{"formula": "F6MoRb3", "sg": "No. 14", "xc": "HSE06 hybrid DFT", "calculated least direct gap [eV]": 3.97}
{"formula": "NaNdSe2", "sg": "R-3m", "xc": "r2SCAN+rVV10", "hole mass (in the ab plane) [m_e]": 1.6, "hole mass (along c) [m_e]": 0.67}
{"formula": "BrCsHgI2", "sg": "No. 11", "xc": "DFT (PBEsol)", "formation energy [eV per atom]": -1.1}
{"formula": "B6HfSc2", "sg": "No. 191", "case": "(10-10) facet, slab thickness = 14.1 Å", "xc": "HSE06 hybrid DFT", "work function [eV]": 3.7}
{"formula": "C16H10ZnN4O2", "sg": "No. 2", "case": "uniaxial ε_[100] = +2.4%, ε⊥ = 0", "xc": "rVV10", "calculated band gap [eV]": 2.4}
{"formula": "BiSb2Te3Y6", "sg": "No. 12", "xc": "r2SCAN+rVV10", "quadrupole coupling size (Sb) [MHz]": 19.6, "highest NQR line (Sb) [MHz]": 5.89}
{"formula": "Br8Li2Pb3", "sg": "No. 12", "xc": "r2SCAN+rVV10", "energy above hull [meV/atom]": 52, "cohesive energy [eV/atom]": 3.09, "density [g/cm³]": 5.03, "formation energy with spin-orbit coupling [eV/atom]": -1.146}
{"formula": "InSeSn", "sg": "No. 139", "xc": "r2SCAN+rVV10", "absorption of a small sphere in water (400 to 700 nm) [μm²/μm³]": 17, "absorption of a small sphere in water (700 to 1350 nm) [μm²/μm³]": 5.4}
{"formula": "Al2MgPd2", "sg": "No. 127", "xc": "r2SCAN meta-GGA", "volume [Å³ per atom]": 16}
{"formula": "MnNi3Al4", "sg": "P4/mmm", "xc": "r2SCAN meta-GGA", "largest spin moment within a sphere [μB]": 3.08}
{"formula": "ordered VS0.8Se1.2", "sg": "No. 156", "xc": "rev-vdW-DF2", "formation energy [eV per atom]": -0.8}
{"formula": "ordered PbSe0.2Te0.8", "sg": "No. 12", "xc": "r2SCAN meta-GGA", "volume [Å³ per atom]": 34}